DFT results

Crystal, Space group, Functional, Remark, Result
AlAuBaH₆, "F4̄3m, #216", r²SCAN+D4, -, volume of the conventional unit cell 457.9 Å³; number of formula units Z 4
SSeZn₂, "R3m, #160", PBEsol+U, -, "volume of the conventional unit cell (hexagonal axes, 12 atoms) 243.6 Å³"
ClCrS, "Pmmn, #59", r²SCAN+rVV10, -, volume of the conventional unit cell 119.6 Å³; number of formula units Z 2
Au₈SnZn₂, "C2/m, #12", HSE06, -, volume of the conventional unit cell 385.7 Å³; number of formula units Z 2
LiOTl, "R3̄m, #166", rev-vdW-DF2, -, volume of the conventional unit cell (hexagonal axes) 283.0 Å³; number of atoms in the cell 18; volume per atom 15.72 Å³
MgZr3Ir2NiGa2, Amm2, GGA-PBEsol, -, volume of the conventional unit cell 301.6 Å³; number of formula units Z 2; volume per atom 16.76 Å³
fluorite-type CoSi₂, "Fm3̄m, #225", GGA-PBE, -, volume of the conventional unit cell (12 atoms) 155.0 Å³
Cu₂Li₃, "Fmmm, #69", r²SCAN, -, volume of the conventional unit cell 295.1 Å³; number of atoms in the cell 20; volume per atom 14.76 Å³
PbCdSeTe, R3m, PET-OMat-S (machine-learned potential), -, "volume of the conventional unit cell (hexagonal axes, Z = 3) 351.7 Å³; volume per atom 29.31 Å³"
Ti2Pd2GeSi, R3m, HSE06, -, volume of the conventional unit cell (hexagonal axes) 604.1 Å³; number of atoms in the cell 36
CsF₆LiPt, "P312, #149", SevenNet-0 (machine-learned potential), -, volume of the conventional unit cell (9 atoms) 165.8 Å³
LaSe₅SnSr₂, "Cmc2₁, #36", r²SCAN+rVV10, -, volume of the conventional unit cell 1043 Å³; number of formula units Z 4; volume per atom 28.98 Å³
BIr₂Li, "P4/mmm, #123", r²SCAN, -, volume of the conventional unit cell 48.32 Å³; number of atoms in the cell 4
monoclinic LaO₄Ta, -, r²SCAN, -, volume of the conventional unit cell 327.8 Å³; number of formula units Z 4
Bi₅SbSe₆, "P3m1, #156", SevenNet-0+D3(BJ) (machine-learned potential), -, volume of the conventional unit cell (12 atoms) 348.0 Å³
Al₃As₄In₅Sb₄, "R3m, #160", r²SCAN+D3(BJ)-ATM+SOC, -, volume of the conventional unit cell (hexagonal axes) 1402 Å³; number of formula units Z 3
stishovite (O₂Si), "P4₂/mnm, #136", BKS (force field), -, volume of the conventional unit cell (6 atoms) 45.75 Å³
O₁₀Sr₄V₃, "I4/mmm, #139", r²SCAN, -, volume of the conventional unit cell 410.0 Å³; number of atoms in the cell 34
δ1-MoN, -, GGA-PBEsol, -, volume of the conventional unit cell (Z = 1) 19.83 Å³
CF₂OS, "P2₁/c, #14", rVV10, doubtful, volume of the conventional unit cell 304.5 Å³; number of atoms in the cell 20; volume per atom 15.22 Å³
B1 GaP, -, GGA-PBEsol, -, volume of the conventional unit cell (8 atoms) 131.7 Å³; volume per atom 16.46 Å³
SnSi2O6, C222, rigid-ion Morse (force field), -, volume of the conventional unit cell 302.6 Å³; number of formula units Z 2
CrSi2-type Ge₂Ta, -, GGA-PBEsol, -, volume of the conventional unit cell 142.6 Å³; number of atoms in the cell 9
Cs₂K₂Nb₄S₁₁, "C2, #5", r²SCANh, -, volume of the conventional unit cell 1115 Å³; number of formula units Z 2
AgLuSe₃Sr, "Cmcm, #63", r²SCAN, -, volume of the conventional unit cell (24 atoms) 603.9 Å³
Pd₉ScTe₂, "P4/mmm, #123", r²SCAN, -, volume of the conventional unit cell (Z = 1) 196.8 Å³; volume per atom 16.40 Å³
wurtzite CdO, P63mc, SevenNet-0 (machine-learned potential), -, volume of the conventional unit cell 68.12 Å³; number of formula units Z 2; volume per atom 17.03 Å³
STe₅Ti₃, "P3m1, #156", rVV10, -, volume of the conventional unit cell 240.3 Å³; number of atoms in the cell 9
Al₅HfRh₆, "Cmmm, #65", r²SCAN, -, volume of the conventional unit cell (Z = 2) 334.8 Å³
Br₆Rb₂Zr, "Fm3̄m, #225", SevenNet-0 (machine-learned potential), -, volume of the conventional unit cell (Z = 4) 1326 Å³; volume per atom 36.84 Å³
Na₂NbO₆Ru, "C2/m, #12", r²SCAN, -, volume of the conventional unit cell 227.0 Å³; number of atoms in the cell 20; volume per atom 11.35 Å³
Mg5S2Se2Te, R3m, TM, -, volume of the conventional unit cell (hexagonal axes) 771.0 Å³; number of formula units Z 3